Calculated properties

Compound; Space group; Functional; Strontium electric field gradient (Vzz) [×10²¹ V/m²]; (Vxx − Vyy)/Vzz at the Sr site; Magnitude of the Sr quadrupole coupling constant [MHz]; Highest nuclear quadrupole resonance frequency of strontium [MHz]; Palladium electric field gradient (Vzz) [×10²¹ V/m²]; (Vxx − Vyy)/Vzz at the Pd site
PdSr; P63/mmc; r²SCAN; 5.63; 0.00; 41.5; 6.92; -13.5; 0.00